DFT results

amorphous GeTeSe (atomic ratio Ge:Te:Se = 19:37:44) by r²SCAN with HSE06's shift (remark: a learned potential made the glass) → refractive index at 1550 nm 3.275
amorphous SbPTe (atomic ratio Sb:P:Te = 13:11:76) by r²SCAN with HSE06's shift (remark: a learned potential made the glass) → refractive index at 1550 nm 4.990
amorphous SbTeSe (atomic ratio Sb:Te:Se = 33:42:25) by r²SCAN with HSE06's shift (remark: a learned potential made the glass) → refractive index at 1550 nm 4.606
amorphous GeSbTeSe (atomic ratio Ge:Sb:Te:Se = 28:13:53:6) by r²SCAN with HSE06's shift (remark: a learned potential made the glass) → refractive index at 1550 nm 4.691
amorphous GaSe (atomic ratio Ga:Se = 6:94) by r²SCAN with HSE06's shift (remark: a learned potential made the glass) → refractive index at 1550 nm 2.638
amorphous SiTeSeS (atomic ratio Si:Te:Se:S = 18:15:39:28) by r²SCAN with HSE06's shift (remark: a learned potential made the glass) → refractive index at 1550 nm 2.485
amorphous AgSbSe (atomic ratio Ag:Sb:Se = 5:45:50) by r²SCAN with HSE06's shift (remark: a learned potential made the glass) → refractive index at 1550 nm 3.773
amorphous SiSe by r²SCAN with HSE06's shift (remark: a learned potential made the glass) → refractive index at 1550 nm 2.543
amorphous AsTeSe (atomic ratio As:Te:Se = 25:57:18) by r²SCAN with HSE06's shift (remark: a learned potential made the glass) → refractive index at 1550 nm 4.357
amorphous As27Se43S30 by r²SCAN with HSE06's shift (remark: a learned potential made the glass) → refractive index at 1550 nm 2.580
amorphous SiAsSe (atomic ratio Si:As:Se = 26:21:53) by r²SCAN with HSE06's shift (remark: a learned potential made the glass) → refractive index at 1550 nm 2.369
amorphous GeTeSe (atomic ratio Ge:Te:Se = 30:37:33) by r²SCAN with HSE06's shift (remark: a learned potential made the glass) → refractive index at 1550 nm 3.357
amorphous GeSiTe (atomic ratio Ge:Si:Te = 22:38:40) by r²SCAN with HSE06's shift (remark: a learned potential made the glass) → refractive index at 1550 nm 4.016
amorphous GePTeSe (atomic ratio Ge:P:Te:Se = 34:11:35:20) by r²SCAN with HSE06's shift (remark: a learned potential made the glass) → refractive index at 1550 nm 3.861